B3 beryllium monosulfide
functional: DFT-PBEsol
conventional cell volume (Z = 4): 113.5 Å³

MgBePH (space group P3m1, No. 156)
functional: DFT-PBEsol
conventional cell volume: 47.13 Å³
number of atoms in the cell: 4

Sn2LaTaO6 (space group Pmm2, No. 25)
functional: SevenNet-0 (machine-learned potential)
conventional cell volume: 175.6 Å³
number of formula units Z: 1

CuS (space group P42/mmc)
functional: DFT-r2SCAN
conventional cell volume: 71.39 Å³
number of formula units Z: 2

Ti4As3 (space group I-43d, No. 220)
functional: DFT-PBEsol
conventional cell volume (Z = 4): 437.6 Å³

Pt2ZrAl (space group P6_3/mmc, No. 194)
functional: DFT-r2SCAN
conventional cell volume: 137.1 Å³
number of atoms in the cell: 8
volume per atom: 17.14 Å³

ordered CoGa0.75Al0.25 (space group R-3m, No. 166)
functional: DFT-PBEsol
conventional cell volume (hexagonal axes, 24 atoms): 273.4 Å³
volume per atom: 11.39 Å³

ZnFeCo2 (space group P4/mmm, No. 123)
functional: DFT-PBEsol
conventional cell volume (4 atoms): 44.42 Å³

Sc2PbZrO6 (space group R3, No. 146)
functional: DFT-HSE06
conventional cell volume (hexagonal axes, Z = 3): 390.7 Å³
volume per atom: 13.02 Å³

SrPt2Cu3 (space group P6/mmm, No. 191)
functional: DFT-HSE06
conventional cell volume: 103.5 Å³
number of formula units Z: 1

Cd4HgZnS6 (space group P3m1, No. 156)
functional: MACE-MPA-0 (machine-learned potential)
conventional cell volume: 304.8 Å³
number of atoms in the cell: 12
volume per atom: 25.40 Å³

AgAlSiO4 (space group I-4, No. 82)
functional: DFT-PBE
conventional cell volume: 194.3 Å³
number of atoms in the cell: 14

Dy2Sc3S6 (space group C2/m, No. 12)
functional: DFT-r2SCAN
conventional cell volume (Z = 2): 452.8 Å³

Ru2RhNi2Co5 (space group R-3m, No. 166)
functional: SevenNet-l3i5 (machine-learned potential)
conventional cell volume (hexagonal axes, 30 atoms): 355.4 Å³
volume per atom: 11.85 Å³

ordered Ga0.25Al0.75P0.25As0.75 (space group Cm, No. 8)
functional: DFT-r2SCAN
conventional cell volume: 355.8 Å³
number of atoms in the cell: 16

Mg30NiTiO32 (space group P4/mmm, No. 123)
functional: r2SCAN+U
conventional cell volume: 599.7 Å³
number of atoms in the cell: 64
volume per atom: 9.370 Å³

Ta3Co3Al2 (space group R32)
functional: DFT-PBEsol
conventional cell volume (hexagonal axes, 24 atoms): 335.6 Å³

LaMgIn (space group P-62m, No. 189)
functional: DFT-r2SCAN
conventional cell volume (Z = 3): 258.4 Å³

3C-carborundum
functional: DFT (LDA)
conventional cell volume (Z = 4): 81.70 Å³

K4Cu4SeS3 (space group Imm2, No. 44)
functional: DFT-r2SCAN
conventional cell volume: 531.3 Å³
number of formula units Z: 2
volume per atom: 22.14 Å³

ZrCoGe2Si2 (space group R3m, No. 160)
functional: PW91
conventional cell volume (hexagonal axes, Z = 3): 303.3 Å³

C18H12N2S2 (space group P-1, No. 2)
functional: r2SCAN+D3(BJ)
conventional cell volume: 353.3 Å³
number of atoms in the cell: 34

CaGeI4 (space group C2/m, No. 12)
functional: r2SCAN+rVV10
conventional cell volume: 454.9 Å³
number of formula units Z: 2
volume per atom: 37.91 Å³

Nb3MoCo8 (space group P-4m2, No. 115)
functional: DFT-PBE
conventional cell volume (12 atoms): 150.9 Å³